Q: What does r2SCAN meta-GGA give for K3Pa2UN6 (space group C2/m)?
A: The U–N nearest-neighbor distance is 2.29 Å, the Pa–N nearest-neighbor distance is 2.32 Å and the K–N nearest-neighbor distance is 2.98 Å.

Task: estimate the r2SCAN+U result for SrMn3(CO3)4 (space group R32).
Answer: C–O nearest-neighbor distance 1.28 Å, Mn–O nearest-neighbor distance 2.12 Å and Sr–O nearest-neighbor distance 2.51 Å

Task: estimate the r2SCAN meta-GGA result for ordered MgIn₀.₅Ga₁.₅ (space group C2/c, No. 15).
Answer: Ga–Ga nearest-neighbor distance 2.78 Å, Mg–Ga nearest-neighbor distance 2.90 Å and In–Ga nearest-neighbor distance 2.97 Å

Q: What does r2SCAN+U give for Pu2Si2O7 (space group C2/m)?
A: The Si–O nearest-neighbor distance is 1.63 Å and the Pu–O nearest-neighbor distance is 2.36 Å.